the (10-10) Ti2Ge surface (No. 189) (6.0 Å thick film) was studied in r2SCAN meta-GGA, where its WF equals 4.07 eV.